First-principles data

r2SCAN+rVV10 run on iron oxyhydroxide (No. 160) finished: formation energy = -1.42 eV per atom; vs experimental value: FeO(OH) (goethite (α), Pnma): formation enthalpy = -134.27 kcal/mol (298 K)
GGA-PBE run on PdK₂As₂ (No. 63) finished: formation energy = -0.35 eV per atom
GGA-PBEsol run on Zr2TaC3 (I4/mmm) finished: formation energy = -0.86 eV per atom
r2SCAN meta-GGA run on Rb2NaScF6 (Fm-3m) finished: formation energy = -3.59 eV per atom
r2SCAN meta-GGA run on cesium auride (No. 194) finished: formation energy = -0.36 eV per atom
r2SCAN meta-GGA run on InRh₂La₂ (No. 127) finished: formation energy = -0.78 eV per atom
r2SCAN meta-GGA run on Au₂CsF₇ (No. 1) finished: formation energy = -1.62 eV per atom
r2SCAN meta-GGA run on FeScSb (No. 216) finished: formation energy = -0.41 eV per atom